Calculated properties

We ran r2SCAN+U+rVV10 on Cs$_2$CoI$_5$ [I4mm, No. 107] and found that its effective mass of electrons in the (001) plane is 0.75 m_0 and its effective mass of electrons along the crystallographic c axis is 8.9 m_0.

When C$_{13}$H$_{17}$NO$_4$ [P$\bar{1}$, No. 2] is calculated with r2SCAN+rVV10, the m$_e$* at 18° from the (010) plane normal is 2.9 m_0, the conduction-band effective mass at 20° from the c axis is 11 m_0 and the electron mass in a direction 21° away from the perpendicular to the b–c plane is 18 m_0.

When YTiSbO$_6$ [P$\bar{3}$1c, No. 163] is calculated with r²SCAN, the effective mass of electrons in the (001) plane is 1.2 m_0 and the effective mass of electrons along the crystallographic c axis is 48 m_0.

When Rb$_5$CuAs$_2$ [P6$_3$/mmc, No. 194] is calculated with r2SCAN+rVV10, the effective mass of electrons in the (001) plane is 0.31 m_0 and the effective mass of electrons along the crystallographic c axis is 0.20 m_0.

When RbLiMnBr4 [P21/m] is calculated with r2SCAN+U+rVV10, the electron effective mass along b is 0.51 m_0, the electron mass 7° off the [10$\bar{1}$] direction is 0.53 m_0 and the electron mass 12° off the [101] direction is 0.63 m_0.

When ordered Sn$_{0.75}$Ge$_{0.25}$Br$_2$ [R$\bar{3}$m, No. 166] is calculated with r2SCAN+rVV10, the effective mass of electrons in the (001) plane is 0.33 m_0 and the effective mass of electrons along the crystallographic c axis is 2.0 m_0.

We ran r2SCAN+rVV10 on Na3Ho2SbSe6 [C2/m] and found that its electron effective mass m$_e$* at 10° from the (001) normal is 0.68 m_0, its electron m* at 10° relative to the a axis is 0.94 m_0 and its electron effective mass along b is 1.0 m_0.

We ran r²SCAN on CaZr4O9 [C2/m] and found that its electron effective mass along b is 0.55 m_0 and its effective mass of electrons along the crystallographic c axis is 2.3 m_0.

When Sr$_2$Ti$_6$O$_{11}$N$_2$ [Cm, No. 8] is calculated with r²SCAN, the electron effective mass along b is 1.4 m_0 and the conduction-band effective mass at 2° from the c axis is 35 m_0.

We ran r2SCAN+rVV10 on Cs2PbZn2Te4 [C2/m] and found that its effective electron mass in the a direction is 0.22 m_0, its electron effective mass along b is 0.25 m_0 and its m$_e$* (⊥ ab) is 16 m_0.

When CaSnTeO$_6$ [P$\bar{3}$1c, No. 163] is calculated with r²SCAN, the effective mass of electrons in the (001) plane is 0.40 m_0 and the effective mass of electrons along the crystallographic c axis is 0.56 m_0.

When Pb3Bi2O8 [C2/m] is calculated with r²SCAN, the electron effective mass along b is 0.51 m_0, the electron mass 13° off the [10$\bar{1}$] direction is 0.57 m_0 and the electron mass 26° off the [101] direction is 1.3 m_0.

We ran r2SCAN+U on Li$_3$MnAl$_2$O$_6$ [P$\bar{1}$, No. 2] and found that its electron mass 12° off the [10$\bar{1}$] direction is 1.7 m_0, its electron mass 13° off the [101] direction is 9.6 m_0 and its electron effective mass at 7° from the b axis is 15 m_0.

We ran r²SCAN on Ba2Zn2ClF7 [P21/m] and found that its conduction-band effective mass at 2° from the c axis is 0.46 m_0, its electron effective mass along b is 0.55 m_0 and its electron mass in a direction 2° away from the perpendicular to the b–c plane is 0.71 m_0.

When Li$_3$AgNp$_2$S$_6$ [C2/m, No. 12] is calculated with r²SCAN, the electron effective mass along b is 5.2 m_0 and the conduction-band effective mass at 4° from the c axis is 24 m_0.

We ran r2SCAN+rVV10 on Na$_3$TaSeS$_3$ [R3m, No. 160] and found that its effective mass of electrons in the (001) plane is 2.8 m_0 and its effective mass of electrons along the crystallographic c axis is 2.8 m_0.

We ran r2SCAN+U on CsCrF$_4$ [P$\bar{6}$2m, No. 189] and found that its effective mass of electrons in the (001) plane is 50 m_0 and its effective mass of electrons along the crystallographic c axis is 0.58 m_0.

We ran r²SCAN on RbH2PO4·H2O [P21/c] and found that its electron mass 2° off the [10$\bar{1}$] direction is 0.50 m_0 and its electron effective mass perpendicular to that direction is 0.52 m_0.

When CrOF [P21/c] is calculated with r2SCAN+U, the conduction-band effective mass at 6° from the c axis is 3.7 m_0, the electron effective mass along b is 4.1 m_0 and the electron mass in a direction 6° away from the perpendicular to the b–c plane is 5.5 m_0.

When CrCmO$_4$Cl [C2/m, No. 12] is calculated with r²SCAN, the conduction-band effective mass at 20° from the c axis is 2.4 m_0, the electron mass 2° off the [101] direction is 3.0 m_0 and the electron effective mass along b is 4.3 m_0.

We ran r2SCAN+rVV10 on cotunnite-type PbBr2 [Pnma] and found that its electron effective mass along b is 0.51 m_0, its effective electron mass in the a direction is 1.0 m_0 and its effective mass of electrons along the crystallographic c axis is 1.1 m_0.

When C15H21BrO [P21] is calculated with r2SCAN+rVV10, the electron effective mass along b is 4.0 m_0, the electron mass 2° off the [101] direction is 5.9 m_0 and the conduction-band effective mass along the [10$\bar{1}$] axis is 31 m_0.

We ran r2SCAN+rVV10 on C$_{16}$H$_{12}$NiO$_{12}$ [P$\bar{1}$, No. 2] and found that its electron mass 20° off the [1$\bar{1}$0] direction is 1.6 m_0 and its electron mass 6° off the [110] direction is 2.9 m_0.

When Zr$_3$TeI$_7$ [P3m1, No. 156] is calculated with r2SCAN+rVV10, the effective mass of electrons in the (001) plane is 4.5 m_0 and the effective mass of electrons along the crystallographic c axis is 3.5 m_0.